Calculated properties

Q: What does DFT (r2SCAN) give for Ba₂IrO₄ (001) in I4/mmm?
A: The adsorption energy of whole H2 in r2SCAN is -0.10 eV.

Task: estimate the DFT (r2SCAN) result for InRu₂O₆ (0001) in P3̄m1.
Answer: adsorption energy of whole H2 in r2SCAN -0.06 eV